First-principles data

KLaTi2O6 (Imm2), P substituting for O (site 2 of 3), 1 in 24 by WC → total spin magnetic moment of the cell 1 μ_B, max. atomic spin moment m_s 0.653 μ_B
chalcopyrite CuBSe2, Zr on the Cu site, 1/8 substitution by DFT (LDA) → total spin magnetic moment of the cell 1.074 μ_B, max. atomic spin moment m_s 0.434 μ_B
SnTeS4 (Pmn2_1, orthorhombic), In on the Te site, 1/4 substitution by r²SCAN+D3(BJ)-ATM (remark: doubtful: the moment doesn't fit the electron count, so bands are partly filled on this k-mesh) → total spin magnetic moment of the cell 0.504 μ_B, max. atomic spin moment m_s 0.059 μ_B
ordered In0.25Ga0.75P0.5As0.5 (Pmm2, orthorhombic), neutral As vacancy (next to 4 Ga), supercell size: 32 atoms by AM05 (remark: doubtful) → total spin magnetic moment of the cell 0.409 μ_B, max. atomic spin moment m_s 0.091 μ_B
KScSeTe (R3m), neutral Sc-on-K antisite, 28-atom cell by DFT-r2SCAN → total spin magnetic moment of the cell 1.997 μ_B, max. atomic spin moment m_s 0.663 μ_B
LaSi2TaO8 (I-4), N substituting for O (site 2 of 2), 1 in 32 by DFT-HSE06 → total spin magnetic moment of the cell 1 μ_B, max. atomic spin moment m_s 0.549 μ_B
La3Y2ScO9 (Cm, monoclinic), Zr on the Y site (site 2 of 2), 1/4 substitution by rMS-RPBEl → total spin magnetic moment of the cell 0.999 μ_B, max. atomic spin moment m_s 0.089 μ_B
CdIn2O4 (I41/amd), Ru substituting for In, 1 in 8 by TASK → total spin magnetic moment of the cell 1.058 μ_B, max. atomic spin moment m_s 0.932 μ_B